dehydroxylated pyrophyllite (Al2Si4O11) (P-1), fluorine atom occupying an oxygen lattice site, site 1a at 0 0 0; r2SCAN+rVV10 with HSE06 band edges (remark: further charges may be stable); ZPL energy for hole capture by the -1 charge state: 4.76 eV; Franck–Condon shift for hole capture at charge -1: 1.81 eV; mean phonon energy Eph for capture of a hole by the -1 charge state: 64 meV; lower-bound Huang-Rhys factor for capture of a hole by the defect with charge -1: 28.1; ΔEb (classical, nonradiative hole capture, q = -1): 1.20 eV; emission peak energy for radiative hole capture in charge state -1: 2.95 eV
BiCuW2O8 (P-1), Mg on Cu's site; r2SCAN with HSE06 band edges (remark: further charges may be stable); ZPL energy for hole capture by the 0 charge state: 1.82 eV; Franck–Condon shift for hole capture at charge 0: 0.69 eV; mean phonon energy Eph for capture of a hole by the 0 charge state: 68 meV; lower-bound Huang-Rhys factor for capture of a hole by the defect with charge 0: 10.1; ΔEb (classical, nonradiative hole capture, q = 0): 0.47 eV; emission peak energy for radiative hole capture in charge state 0: 1.14 eV
La3ONS2 (C2/m), carbon atom occupying a nitrogen lattice site; r2SCAN with HSE06 band edges; ZPL energy for hole capture by the -1 charge state: 1.85 eV; Franck–Condon shift for hole capture at charge -1: 0.57 eV; mean phonon energy Eph for capture of a hole by the -1 charge state: 38 meV; lower-bound Huang-Rhys factor for capture of a hole by the defect with charge -1: 15.1; emission peak energy for radiative hole capture in charge state -1: 1.28 eV
thortveitite-type Sc2Ge2O7, oxygen self-interstitial; r2SCAN with HSE06 band edges (remark: The perfect crystal gains by a distortion that a defect or a carrier set off in another calculation, so it is probably unstable at 0 K, and these numbers are for the undistorted form); zero-phonon energy for electron capture at a centre of charge 0: 3.66 eV; classical barrier for electron capture by multiphonon emission at a center of charge 0: 0.00 eV
Mg6ZrO8 (Fm-3m), magnesium self-interstitial; r2SCAN with HSE06 band edges (remark: further charges may be stable; The perfect crystal gains by a distortion that a defect or a carrier set off in another calculation, so it is probably unstable at 0 K, and these numbers are for the undistorted form); ZPL energy for hole capture by the +1 charge state: 4.74 eV; Franck–Condon shift for hole capture at charge +1: 1.17 eV; mean phonon energy Eph for capture of a hole by the +1 charge state: 76 meV; lower-bound Huang-Rhys factor for capture of a hole by the defect with charge +1: 15.4; ΔEb (classical, nonradiative hole capture, q = +1): 2.72 eV; emission peak energy for radiative hole capture in charge state +1: 3.57 eV
SnO (Pmn21), hydrogen interstitial defect; r2SCAN+rVV10 with HSE06 band edges; ZPL energy for hole capture by the -1 charge state: 1.07 eV; Franck–Condon shift for hole capture at charge -1: 0.47 eV; mean phonon energy Eph for capture of a hole by the -1 charge state: 39 meV; lower-bound Huang-Rhys factor for capture of a hole by the defect with charge -1: 12.0; ΔEb (classical, nonradiative hole capture, q = -1): 0.19 eV; emission peak energy for radiative hole capture in charge state -1: 0.60 eV
ScGa3N4 (Cm), gallium-site vacancy, site 2a at 0.5 0 0.49; r2SCAN with HSE06 band edges (remark: further charges may be stable); ZPL energy for hole capture by the -2 charge state: 1.81 eV; Franck–Condon shift for hole capture at charge -2: 0.32 eV; mean phonon energy Eph for capture of a hole by the -2 charge state: 59 meV; lower-bound Huang-Rhys factor for capture of a hole by the defect with charge -2: 5.3; ΔEb (classical, nonradiative hole capture, q = -2): 1.76 eV; emission peak energy for radiative hole capture in charge state -2: 1.50 eV
SrSnV2O8 (C2/c), hydrogen interstitial defect; r2SCAN with HSE06 band edges; ZPL energy for hole capture by the 0 charge state: 3.59 eV; Franck–Condon shift for hole capture at charge 0: 0.96 eV; mean phonon energy Eph for capture of a hole by the 0 charge state: 93 meV; lower-bound Huang-Rhys factor for capture of a hole by the defect with charge 0: 10.4; ΔEb (classical, nonradiative hole capture, q = 0): 1.80 eV; emission peak energy for radiative hole capture in charge state 0: 2.63 eV
Ca3SbBO3 (P63/mmc), oxygen-on-antimony antisite; r2SCAN with HSE06 band edges; zero-phonon energy for electron capture at a centre of charge +1: 1.51 eV; relaxation energy for electron capture in charge state +1: 0.68 eV; average vibrational quantum for electron capture by a centre of charge +1: 39 meV; Huang–Rhys factor S (lower bound, electron capture, q = +1): 17.2; classical barrier for electron capture by multiphonon emission at a center of charge +1: 0.25 eV; peak emission energy Eem for electron capture at charge +1 (if radiative): 0.83 eV
Au(SeO3)Cl (P-1), oxygen-site vacancy, site 2i at 0.34 0.65 0.05; r2SCAN+rVV10 with HSE06 band edges (remark: further charges may be stable); zero-phonon energy for electron capture at a centre of charge +1: 2.11 eV; relaxation energy for electron capture in charge state +1: 0.30 eV; average vibrational quantum for electron capture by a centre of charge +1: 53 meV; classical barrier for electron capture by multiphonon emission at a center of charge +1: 2.74 eV; peak emission energy Eem for electron capture at charge +1 (if radiative): 1.81 eV; full width at half maximum of the emission band at 300 K for electron capture at charge +1: 0.34 eV
Zn2GeSiN4 (I-4), nickel atom occupying a zinc lattice site, site 2c at 0 0.5 0.25; r2SCAN with HSE06 band edges; zero-phonon energy for electron capture at a centre of charge +1: 2.86 eV; relaxation energy for electron capture in charge state +1: 0.42 eV; average vibrational quantum for electron capture by a centre of charge +1: 75 meV; Huang–Rhys factor S (lower bound, electron capture, q = +1): 5.6; classical barrier for electron capture by multiphonon emission at a center of charge +1: 3.57 eV; peak emission energy Eem for electron capture at charge +1 (if radiative): 2.44 eV
MgTa2O6 (Pbcn), aluminum atom occupying a magnesium lattice site; r2SCAN with HSE06 band edges (remark: further charges may be stable); ZPL energy for hole capture by the 0 charge state: 4.82 eV; Franck–Condon shift for hole capture at charge 0: 1.09 eV; mean phonon energy Eph for capture of a hole by the 0 charge state: 72 meV; lower-bound Huang-Rhys factor for capture of a hole by the defect with charge 0: 15.1; ΔEb (classical, nonradiative hole capture, q = 0): 3.18 eV; emission peak energy for radiative hole capture in charge state 0: 3.73 eV